Co2Ni2Cu5C in P3m1 was studied in DFT (r2SCAN), where its theoretical density equals 8.64 g cm⁻³, its energy relative to competing phases equals 80 meV atom⁻¹, its atomization energy per atom equals 4.51 eV per atom and its electronic DOS g(EF) equals 0.53 per eV per atom.
Within r2SCAN+rVV10, a tetragonal Si3Ge (112) [diamond structure (110)]/monoclinic Cu2SnS3 (010) stack is found to have a W_sep of 2.24 J m⁻², a shortest nearest-neighbour distance across the interface of 2.23 Å and an interface dipole potential step ΔV of -0.190 eV.